DFT results

P4₁2₁2 silica(001) covered by Fm3̄m barium telluride (100), fit 2 was studied in r2SCAN+rVV10, where its minimum interfacial distance equals 2.27 Å.
ZrReSe₃Te in P3m1, #156 (under 4 GPa pressure) was studied in HSE06 hybrid DFT, where its theoretical VBM–CBM gap equals 0.00 eV.
MgCr₂Se₄ in Fd3̄m, #227 was studied in r2SCAN meta-GGA, where its rigidity modulus equals 29.1 GPa, its modulus of elasticity equals 76.9 GPa, its transverse contraction ratio equals 0.32, its calculated density equals 4.79 g/cc, its inverse volume compressibility equals 71.6 GPa and its universal anisotropy index A^U equals 0.69.
Within r2SCAN and r2SCAN+rVV10, C₁₀H₁₂O₁₄Y₂ in P1̄, #2 is found to have a static dielectric constant ε0 of 5.5.
scheelite-type lutetium orthovanadate in I4₁/a, #88 was studied in r2SCAN meta-GGA, where its a-axis thermal pressure coefficient at 300 K equals 3.1 MPa/K, its compressive thermal stress along b per unit temperature rise in a fixed cell at 300 K equals 3.1 MPa/K and its ∂Pc/∂T at constant strain at 300 K equals 3.4 MPa/K.
RbLiMnBr₄ in P2₁/m, #11 was studied in r2SCAN+U+rVV10, where its mean atoms-in-molecules (AIM) charge on Rb equals 0.86 e, its mean atoms-in-molecules (AIM) charge on Li equals 0.90 e, its mean atoms-in-molecules (AIM) charge on Mn equals 1.30 e and its mean atoms-in-molecules (AIM) charge on Br equals -0.77 e.
Within r2SCAN meta-GGA, LaIr₂Al₃ in P6/mmm, #191 is found to have an abs(CQ) for Al of 13.2 MHz and a highest Al NQR frequency of 3.53 MHz.
Within r2SCAN meta-GGA, Mg14GaSi in Amm2 is found to have a NN Mg–Ga separation of 2.95 Å, a NN Mg–Si separation of 2.95 Å and a Mg–Mg nearest-neighbor distance of 3.03 Å.
the interface of β-(AlₓGa₁₋ₓ)₂O₃ (x = 0.25) with β-Al₁.₅In₀.₂₅Ga₀.₂₅O₃ on a (001) β-Ga₂O₃ substrate was studied in a dielectric-dependent hybrid+SOC (remark: this method failed a lab check: barrier for holes), where its VBO (β-Al₀.₅Ga₁.₅O₃ − β-Al₁.₅In₀.₂₅Ga₀.₂₅O₃) equals 0.299 eV.
Within r2SCAN meta-GGA, TmAl in Pbcm, #57 is found to have an Al–Al nearest-neighbor distance of 2.70 Å and a NN Tm–Al separation of 3.00 Å.
Within r2SCAN+rVV10, BaSrCdBiAs in Cmc2₁, #36 is found to have a NN Cd–As separation of 2.76 Å, a NN Sr–As separation of 3.05 Å, a NN Cd–Bi separation of 3.06 Å and a NN Ba–As separation of 3.23 Å.
Ag₄CoS₃ in Pc, #7 was studied in r2SCAN+rVV10, where its magnetization M equals 0.00 μB per atom.